Computed values

r2SCAN+rVV10 predicts that phosphenic fluoride (space group No. 19) has an electron mass (along a) of 0.54 m_e, an electron mass (along c) of 0.61 m_e and an electron mass (along b) of 0.62 m_e.